{"compound": "Ca2Ni4AlP3", "space_group": "P-4m2", "method": "r2SCAN", "field gradient Vzz (Ca) [×10²¹ V/m²]": -1.52, "field gradient's asymmetry (Ca)": 0.69, "quadrupole coupling size (Ca) [MHz]": 1.50, "highest NQR line (Ca) [MHz]": 0.305, "field gradient Vzz (Al) [×10²¹ V/m²]": -3.07, "field gradient's asymmetry (Al)": 0.00}
{"compound": "RhZn4", "space_group": "I4/m", "method": "r2SCAN", "field gradient Vzz (Rh) [×10²¹ V/m²]": 3.54, "field gradient's asymmetry (Rh)": 0.00, "field gradient Vzz (Zn) [×10²¹ V/m²]": -4.09, "field gradient's asymmetry (Zn)": 1, "quadrupole coupling size (Zn) [MHz]": 12.1, "highest NQR line (Zn) [MHz]": 3.19}
{"compound": "LaY3O6", "space_group": "Ia-3", "method": "r2SCAN", "field gradient Vzz (La) [×10²¹ V/m²]": 25.9, "field gradient's asymmetry (La)": 0.00, "quadrupole coupling size (La) [MHz]": 129, "highest NQR line (La) [MHz]": 27.7, "field gradient Vzz (Y) [×10²¹ V/m²]": -4.96, "field gradient's asymmetry (Y)": 0.35}
{"compound": "NiPdGa", "space_group": "P4/nmm", "method": "r2SCAN", "field gradient Vzz (Ni) [×10²¹ V/m²]": 1.36, "field gradient's asymmetry (Ni)": 0.00, "quadrupole coupling size (Ni) [MHz]": 5.35, "highest NQR line (Ni) [MHz]": 2.67, "field gradient Vzz (Pd) [×10²¹ V/m²]": -5.39, "field gradient's asymmetry (Pd)": 0.00}
{"compound": "LaRh5Si2", "space_group": "Immm", "method": "r2SCAN", "field gradient Vzz (La) [×10²¹ V/m²]": 2.15, "field gradient's asymmetry (La)": 0.53, "quadrupole coupling size (La) [MHz]": 10.7, "highest NQR line (La) [MHz]": 2.22, "field gradient Vzz (Si) [×10²¹ V/m²]": 2.75, "field gradient's asymmetry (Si)": 0.43}
{"compound": "MgHf2Ga2", "space_group": "P4/mbm", "method": "r2SCAN", "field gradient Vzz (Mg) [×10²¹ V/m²]": 0.41, "field gradient's asymmetry (Mg)": 0.00, "quadrupole coupling size (Mg) [MHz]": 1.96, "highest NQR line (Mg) [MHz]": 0.588, "field gradient Vzz (Hf) [×10²¹ V/m²]": 14.9, "field gradient's asymmetry (Hf)": 0.67}
{"compound": "VNi2P3", "space_group": "Pmc21", "method": "r2SCAN", "field gradient Vzz (V) [×10²¹ V/m²]": 1.12, "field gradient's asymmetry (V)": 0.58, "quadrupole coupling size (V) [MHz]": 1.41, "highest NQR line (V) [MHz]": 0.292}
{"compound": "Na3Ag3MgBr8", "space_group": "R-3m", "method": "r²SCAN+rVV10", "field gradient Vzz (Mg) [×10²¹ V/m²]": 0.048, "field gradient's asymmetry (Mg)": 0.00, "quadrupole coupling size (Mg) [MHz]": 0.230, "highest NQR line (Mg) [MHz]": 0.069}
{"compound": "cobalt diphosphide", "space_group": "Pnnm", "method": "r2SCAN", "field gradient Vzz (Co) [×10²¹ V/m²]": -3.69, "field gradient's asymmetry (Co)": 0.89, "quadrupole coupling size (Co) [MHz]": 37.5, "highest NQR line (Co) [MHz]": 7.35, "field gradient Vzz (P) [×10²¹ V/m²]": -6.19, "field gradient's asymmetry (P)": 0.46}
{"compound": "Ba3Fe10SnO20", "space_group": "C2/m", "method": "r²SCAN+U", "field gradient Vzz (Sn) [×10²¹ V/m²]": -9.77, "field gradient's asymmetry (Sn)": 0.06}
{"compound": "CsAg2SnCl8", "space_group": "P-1", "method": "r²SCAN+rVV10", "field gradient Vzz (Cs) [×10²¹ V/m²]": -4.27, "field gradient's asymmetry (Cs)": 0.71, "quadrupole coupling size (Cs) [MHz]": 0.354, "highest NQR line (Cs) [MHz]": 0.072, "field gradient Vzz (Ag) [×10²¹ V/m²]": 3.73, "field gradient's asymmetry (Ag)": 0.92}
{"compound": "BaSr2CaPt", "space_group": "P4/mmm", "method": "r2SCAN", "field gradient Vzz (Sr) [×10²¹ V/m²]": -8.90, "quadrupole coupling size (Sr) [MHz]": 65.6, "highest NQR line (Sr) [MHz]": 10.9, "field gradient Vzz (Ca) [×10²¹ V/m²]": -4.41}
{"compound": "PbGe(BO3)2", "space_group": "R-3", "method": "r2SCAN", "field gradient Vzz (Pb) [×10²¹ V/m²]": -13.0, "field gradient's asymmetry (Pb)": 0.00, "field gradient Vzz (Ge) [×10²¹ V/m²]": 1.07, "field gradient's asymmetry (Ge)": 0.00, "quadrupole coupling size (Ge) [MHz]": 5.08, "highest NQR line (Ge) [MHz]": 0.846}
{"compound": "Mn3PdO8", "space_group": "R-3m", "method": "r²SCAN+U+rVV10", "field gradient Vzz (Mn) [×10²¹ V/m²]": 2.11, "field gradient's asymmetry (Mn)": 0.14, "quadrupole coupling size (Mn) [MHz]": 16.8, "highest NQR line (Mn) [MHz]": 5.03}
{"compound": "TlSc(CO3)2", "space_group": "C2/c", "method": "r2SCAN", "field gradient Vzz (Tl) [×10²¹ V/m²]": 8.62, "field gradient's asymmetry (Tl)": 0.06, "field gradient Vzz (Sc) [×10²¹ V/m²]": -1.53, "field gradient's asymmetry (Sc)": 0.37, "quadrupole coupling size (Sc) [MHz]": 8.16, "highest NQR line (Sc) [MHz]": 1.72}
{"compound": "BaAuGa2Ge", "space_group": "I-4m2", "method": "r2SCAN", "field gradient Vzz (Ba) [×10²¹ V/m²]": 0.18, "field gradient's asymmetry (Ba)": 0.00, "quadrupole coupling size (Ba) [MHz]": 1.03, "highest NQR line (Ba) [MHz]": 0.515, "field gradient Vzz (Ga) [×10²¹ V/m²]": 2.31, "field gradient's asymmetry (Ga)": 0.96}